At the r2SCAN level, Y2CH2 (I-4m2, No. 119) shows a conventional cell volume (Z = 2) of 216.7 Å³.